At the vdW-DF-C09 level, the (100) face of V$_{3}$Ru$_{5}$ (#55) (5.2 Å film) shows an E$_{vac}$ − E$_{F}$ of 4.16 eV. According to DFT (r2SCAN), Mg$_{4}$PdAu$_{3}$ (#166) has an ω$_{p}$ of 7.17 eV, an RMS Fermi velocity of 11.5 ×10⁵ m/s, a λ × ρ$_{0}$ of 11.5 ×10⁻¹⁶ Ω m², a minimum plasma frequency of 6.18 eV, a plasma frequency along the direction where it is highest of 7.61 eV and a product of resistivity and electron mean free path along the most favourable axis of 10.4 ×10⁻¹⁶ Ω m². At the DFT (r2SCAN) level, WPd$_{6}$In (#123) shows a net spin moment of 0.09 μB/atom. According to hybrid DFT (HSE06), the (110) face of YAuAgIn (#216) (7.3 Å film) (remark: doubtful: it includes the strain energy of another functional's geometry) has a specific surface energy of 1.04 J/m^2. According to hybrid DFT (HSE06), GaScBa2Se5 (Cmc21, orthorhombic) has a theoretical band gap of 2.06 eV. According to r²SCAN + spin-orbit coupling, V$_{3}$WFe$_{2}$ (#65) has a spin contribution to the magnetization of 0.22 T. At the DFT (r2SCAN) level, the (100) surface of Fr2PtH2 (I4/mmm) (4.4 Å film) shows a conduction band minimum below the vacuum level of 0.91 eV. According to DFT (r2SCAN), La$_{3}$Rh$_{4}$P$_{4}$ (#71) (remark: metallic, and in good metals electrons carry most of the heat) has a ratio of bulk to shear moduli (K/G) of 2.05, a longitudinal sound velocity of 5.41 km s⁻¹, a transverse speed of sound of 2.94 km s⁻¹, an average acoustic velocity of 3.28 km s⁻¹, a Debye temperature (Θ$_{D}$) of 369 K and a theoretical minimum κ$_{L}$ of 0.89 W m⁻¹ K⁻¹. At the DFT (r2SCAN) level, Sr5Ag2O8 (I4/mmm) (at 300 K) shows a median phonon mean free path for heat conduction of 17 nm, a v$_{median}$ of heat-carrying phonons of 3.0 km s⁻¹ and a median lifetime of heat-carrying phonons of 5.8 ps. At the r²SCAN+U level, Ra2PuO2(PO4)2 (C2/m) shows an EFG tensor eigenvalue V$_{zz}$ for Ra of 14.4 ×10²¹ V/m², a radium electric field gradient (EFG) asymmetry parameter of 0.23, an EFG tensor eigenvalue V$_{zz}$ for P of -2.59 ×10²¹ V/m² and a phosphorus electric field gradient (EFG) asymmetry parameter of 0.85. At the r²SCAN+rVV10 with HSE06 band edges level, HfSeS on Mo0.75W0.25S2 (remark: this method failed a lab check: barrier for holes) shows a valence band lineup (Mo$_{0.75}$W$_{0.25}$S$_{2}$ measured from HfSeS) of -0.034 eV. According to DFT (r2SCAN), Fe$_{4}$ZnC (#15) has a Zn magnetic moment of -0.06 Bohr magnetons and a C magnetic moment of -0.17 Bohr magnetons. At the HSE12s+SOC level, InAuSb$_{2}$ (#25) (remark: doubtful: the cells may differ in a second way, such as a distortion that only some of them made, so their differences needn't come from the stated change) shows a frequency of the lowest Γ-point optical mode (negative values denote imaginary frequencies) of 43.32 1/cm. According to r²SCAN+rVV10, NaSrI$_{3}$ (#174) has an electron effective mass m* of 0.79 m0. At the DFT-PBEsol level, TiNbAl6 (Cmmm) shows a frequency of the lowest Γ-point optical mode (negative values denote imaginary frequencies) of 129.2 1/cm. According to HSE06 + spin-orbit coupling, Sr$_{2}$ZnSbP (#11) has a ratio of electrical conductivity to relaxation time along the highest-conductivity axis at 600 K without doping of 0.0013 ×10¹⁸ per Ω m s, a ratio of electrical conductivity to relaxation time along the highest-conductivity axis at 900 K without doping of 0.051 ×10¹⁸ per Ω m s, an undoped electrical conductivity normalised by relaxation time τ (second principal axis, 600 K) of 0.00033 ×10¹⁸ per Ω m s, an undoped electrical conductivity normalised by relaxation time τ (second principal axis, 900 K) of 0.013 ×10¹⁸ per Ω m s, a relaxation-time-normalized conductivity at 600 K (undoped, third-highest principal value) of 0.00029 ×10¹⁸ per Ω m s and a relaxation-time-normalized conductivity at 900 K (undoped, third-highest principal value) of 0.011 ×10¹⁸ per Ω m s. At the DFT (r2SCAN) level, Er$_{2}$Rh$_{3}$Ge$_{5}$ (#15) shows an ω$_{p}$ of 2.33 eV, an RMS Fermi velocity of 2.85 ×10⁵ m/s, a λ × ρ$_{0}$ of 29.3 ×10⁻¹⁶ Ω m², a minimum plasma frequency of 2.11 eV, a plasma frequency along the direction where it is highest of 2.57 eV and a product of resistivity and electron mean free path along the most favourable axis of 22.6 ×10⁻¹⁶ Ω m². According to r²SCAN+rVV10 with HSE06 band edges, aluminum replacing zinc in zinc metaarsenite (#14) (in the growth that favours it most) has a defect formation energy at mid-gap of 0.90 eV. At the hybrid DFT (HSE06) level, LaAgTe$_{2}$ (#10) shows a theoretical band gap of 1.44 eV. At the DFT (r2SCAN) level, BaCu$_{2}$Ga$_{3}$ (#63) shows a C11 of 133 GPa, a C12 of 39.5 GPa, a C13 of 42.1 GPa, a C22 of 136 GPa, a C23 of 52.8 GPa and a C33 of 140 GPa. At the r²SCAN+rVV10 level, the (100) face of In$_{3}$PTe$_{3}$ (#31) shows a specific surface energy of 0.49 J/m^2. At the r²SCAN+rVV10 level, K3Ce2PaTe6 (C2/m) shows a size of the spin moment per cerium atom with spin-orbit interaction included of 1.15 Bohr magnetons, a size of the spin moment per protactinium atom with spin-orbit interaction included of 1.30 Bohr magnetons and a total spin magnetic moment with spin-orbit coupling of 3.88 μB per formula unit. According to hybrid DFT (HSE06), ordered In$_{0.25}$Al$_{0.75}$Sb$_{0.25}$As$_{0.75}$ (#156) (+1% biaxial strain in the (0001) plane) has a theoretical minimum direct energy gap of 1.111 eV, an E(ε) − E(0) of 2.259 meV/atom and a ⟨σ$_{∥}$⟩ (tension positive) of 1.397 GPa. At the DFT (LDA) level, lead replacing indium (site 2 of 2) in In$_{4}$Al$_{3}$Sb$_{7}$ (#44) (1 in 8) shows an energy of substitution of 0.90 eV.